With r2SCAN, we obtain for the La-Rh-Ir compound LaRh₂Ir (R3̄m, #166) a unit cell volume (hexagonal axes) of 657.4 Å³ and a number of formula units Z of 9.

Calculations on Zr₆AuP₂ (zirconium gold phosphide) (P6̄2m, #189) with PBEsol yield a unit cell volume of 171.4 Å³, a number of formula units Z of 1 and a volume per atom of 19.05 Å³.

With r2SCAN, we obtain for the Cr-Rh-Ga compound CrRhGa (P3m1, #156) a volume of the conventional unit cell of 83.94 Å³ and a number of atoms in the cell of 6.

Calculations on La₂AuGe₃ (lanthanum gold germanide) (C2/m, #12) with r2SCAN yield a volume of the conventional unit cell of 573.6 Å³ and a number of atoms in the cell of 24.

Calculations on the V-W-Mo compound V₃W₆Mo₂ (C2/m, #12) with r2SCAN yield a unit cell volume (Z = 2) of 332.9 Å³.

With rSCAN, we obtain for Sn4PbGe5 (R3m) a unit cell volume (hexagonal axes, 30 atoms) of 890.4 Å³ and a volume per atom of 29.68 Å³.

With r2SCAN, we obtain for the Ba-Pd-Ga compound Ba₂PdGa₇ (P4mm, #99) a unit cell volume of 221.6 Å³ and a number of formula units Z of 1.

With r2SCAN, we obtain for Ba2La2O5 (C2/m) a unit-cell volume of 353.9 Å³, a number of formula units Z of 2 and a volume per atom of 19.66 Å³.

Calculations on Na3Rh2VS6 (C2/m) with r2SCAN yield a unit cell volume of 427.9 Å³ and a number of atoms in the cell of 24.

Calculations on La₂Pd₄AlSi₃ (lanthanum palladium aluminum silicide) (P4̄m2, #115) with r2SCAN yield a volume of the conventional unit cell (Z = 1) of 186.2 Å³ and a volume per atom of 18.62 Å³.

With PBEsol, we obtain for Ba₃Zr₂NbO₉ (barium zirconium niobium oxide) (P4/mmm, #123) a unit-cell volume of 213.8 Å³ and a number of atoms in the cell of 15.

Calculations on MgLaAg2Cu2 (P-3m1) with PET-MAD-S 1.6 (machine-learned potential) yield a cell volume V (Z = 1) of 117.2 Å³ and a volume per atom of 19.54 Å³.

Calculations on the Ba-Ca-Mg-Bi compound Ba₃CaMg₄Bi₈ (I4mm, #107) with r2SCAN yield a unit cell volume (32 atoms) of 1076 Å³.

With r2SCAN, we obtain for the Y-Rh-In compound Y₃Rh₄In (R3̄m, #166) a volume of the unit cell (hexagonal axes, Z = 3) of 455.0 Å³.

With PBEsol, we obtain for Ca₂LuPd₇P₃ (calcium lutetium palladium phosphide) (I4̄m2, #119) a volume of the unit cell (Z = 2) of 442.0 Å³.

With PET-OMAD-S (machine-learned potential), we obtain for the Y-Rh-Ga compound YRh₃Ga₂ (P6/mmm, #191) a unit cell volume of 98.84 Å³, a number of atoms in the cell of 6 and a volume per atom of 16.47 Å³.

Calculations on Ba2LaRuO6 (R-3) with r2SCAN yield a unit cell volume (hexagonal axes, 30 atoms) of 470.4 Å³ and a volume per atom of 15.68 Å³.

With r²SCAN+U, we obtain for FeVSi₂O₆ (Pbca, #61) a volume of the conventional unit cell of 880.0 Å³ and a number of atoms in the cell of 80.

With PBE, we obtain for Si₃NbN₄ (Pm3̄m, #221) a unit cell volume of 80.91 Å³ and a number of atoms in the cell of 8.

Calculations on KRbLiHgF6 (F-43m) with PBEsol yield a unit cell volume (40 atoms) of 592.8 Å³ and a volume per atom of 14.82 Å³.

With HSE06, we obtain for LiSiB (F4̄3m, #216) a volume of the conventional unit cell (Z = 4) of 131.8 Å³.

Calculations on Zn(OH)2·3H2O (P1) with r²SCAN+rVV10 yield a cell volume of 103.5 Å³, a number of formula units Z of 1 and a volume per atom of 7.390 Å³.

With r2SCAN, we obtain for Mn₇W(PO₄)₁₂ (P1, #1) a volume of the conventional unit cell (Z = 1) of 781.3 Å³.

Calculations on CuAu-type InGaP₂ with GFN1-xTB (tight binding) yield a volume of the conventional unit cell of 96.25 Å³ and a number of formula units Z of 1.

With LDA, we obtain for Bi2Se2ICl (Cm) a cell volume of 741.3 Å³ and a number of atoms in the cell of 24.

Calculations on the Zr-Pt-In compound ZrPt₂In₅ (I4/mmm, #139) with PET-OMat-S (machine-learned potential) yield a unit cell volume of 331.0 Å³ and a number of atoms in the cell of 16.

With PET-OMat-S (machine-learned potential), we obtain for the Zr-Mo-Pd compound Zr₂MoPd (Fm3̄m, #225) a unit cell volume of 296.2 Å³ and a number of atoms in the cell of 16.

With optB88-vdW, we obtain for CuSnO₂ (copper tin oxide) (P4mm, #99) (remark: doubtful: it relaxed to a cell whose proportions differ from the given one's by over 8%) a unit cell volume (Z = 1) of 61.69 Å³.

With r2SCAN, we obtain for NaSrIn₃P₄ (sodium strontium indium phosphide) (P4̄3m, #215) a unit-cell volume of 249.2 Å³ and a number of atoms in the cell of 9.

Calculations on Na₂NiHfO₄ (sodium nickel hafnium oxide) (P2/m, #10) with r²SCAN+U yield a unit cell volume (Z = 1) of 90.72 Å³ and a volume per atom of 11.34 Å³.

With PBEsol, we obtain for the Y-Al-Sn compound YAlSn (P6̄m2, #187) a unit cell volume of 69.18 Å³ and a number of atoms in the cell of 3.

Calculations on Cu₄Hg₂Ge₂Te₇S (P1, #1) with PET-OMAD-S+D3(BJ) (machine-learned potential) yield a conventional cell volume (16 atoms) of 414.5 Å³.